Simulation summary

- Ru-Ag-Cu compound RuAgCu₂ in P3m1: BEEF-vdW (remark: doubtful) net magnetization 0.12 μB/atom
- MnFeSbO₆ in Pmn2₁: r2SCAN+U net magnetization 0.00 μB/atom
- O'3-NaNiO₂, +0.75% biaxial strain in the (001) plane: LDA net magnetization 0.25 μB/atom
- zirconium molybdenum oxide ZrMo₂O₈ in C2/m: vdW-DF3-opt2 net magnetization 0.00 μB/atom
- SrBr2 in P4/n: r2SCAN net magnetization 0.00 μB/atom
- Sc3Mg13 in Amm2: r2SCAN net magnetization 0.00 μB/atom
- Nb-Fe-Ru-Pt compound NbFeRuPt in Pmmm: r2SCAN net magnetization 0.67 μB/atom
- rubidium protactinium telluride Rb₂Pa₂Te₅ in Cmce: r2SCAN+rVV10 net magnetization 0.22 μB/atom